Task: estimate the SevenNet-0 (machine-learned potential) result for In₄Ta₂O₁₁ (indium tantalum oxide) [No. 2].
Answer: conventional cell volume (34 atoms) 446.8 Å³